Formula & Symmetry & observed & Functional & Result \\
\hline
sodium boride (Na3B20) & Cmmm & - & r2SCAN & vibrational entropy at 50 K 7 J/(mol K); vibrational entropy at 100 K 41 J/(mol K); vibrational entropy at 200 K 136 J/(mol K); vibrational entropy at 298 K 237 J/(mol K); vibrational entropy at 600 K 513 J/(mol K); vibrational entropy at 1000 K 770 J/(mol K) \\
KCr(C2O4)2·2H2O & C2/m & - & r2SCAN+U & vibrational entropy at 50 K 36 J/(mol K); vibrational entropy at 100 K 100 J/(mol K); vibrational entropy at 200 K 214 J/(mol K); vibrational entropy at 298 K 310 J/(mol K); vibrational entropy at 600 K 536 J/(mol K); vibrational entropy at 1000 K 740 J/(mol K) \\
Zr12InAl3 & P4/mmm & - & r2SCAN & formation energy relative to the convex hull 1 meV per atom; cohesive energy 5.40 eV atom⁻¹; Fermi-level density of states 0.69 per eV per atom; unrenormalised electronic heat capacity coefficient 25.9 mJ/(mol K²); crystal density 6.29 g cm⁻³ \\
intermetallic ThPb3 & Pm-3m & density 12.38 g/cm³ (L12, 298 K, X-ray powder diffraction) & r2SCAN & formation energy relative to the convex hull 0.0 meV per atom; cohesive energy 3.92 eV atom⁻¹; Fermi-level density of states 0.76 per eV per atom; unrenormalised electronic heat capacity coefficient 7.12 mJ/(mol K²); crystal density 12.09 g cm⁻³; spin-orbit-corrected formation energy per atom -0.361 eV atom⁻¹ \\
sodium platinum selenide (Na2PtSe2) & Cmc21 & - & r2SCAN & vibrational entropy at 50 K 25.5 J/(mol K); vibrational entropy at 100 K 72.5 J/(mol K); vibrational entropy at 200 K 144.0 J/(mol K); vibrational entropy at 298 K 191.0 J/(mol K); vibrational entropy at 600 K 276.0 J/(mol K); vibrational entropy at 1000 K 339.5 J/(mol K) \\
La3Pt8Sn3 & C2/m & - & r2SCAN & formation energy relative to the convex hull 0.0 meV per atom; cohesive energy 5.80 eV atom⁻¹; Fermi-level density of states 0.40 per eV per atom; unrenormalised electronic heat capacity coefficient 13.2 mJ/(mol K²); crystal density 13.05 g cm⁻³; spin-orbit-corrected formation energy per atom -0.972 eV atom⁻¹ \\
Nb6PdPt & Pm-3 & - & r2SCAN & formation energy relative to the convex hull 24 meV per atom; cohesive energy 6.36 eV atom⁻¹; Fermi-level density of states 1.06 per eV per atom; unrenormalised electronic heat capacity coefficient 20.00 mJ/(mol K²); crystal density 10.3 g cm⁻³; spin-orbit-corrected formation energy per atom -0.318 eV atom⁻¹ \\
indium bismuth antimonide (In14BiSb) & Amm2 & - & r2SCAN & cohesive energy 2.39 eV atom⁻¹; Fermi-level density of states 0.42 per eV per atom; unrenormalised electronic heat capacity coefficient 15.8 mJ/(mol K²); crystal density 7.29 g cm⁻³; spin-orbit-corrected formation energy per atom 0.011 eV atom⁻¹ \\